First-principles data

CuRhO3 (Cmmm) by r²SCAN+U -> avg. Bader charge (Cu) 1.21 e, avg. Bader charge (Rh) 1.60 e, avg. Bader charge (O) -0.93 e